{"compound": "Au7GaBi2", "space_group": "P-4m2, No. 115", "method": "DFT (r2SCAN)", "enthalpy of formation [eV atom⁻¹]": 0.03}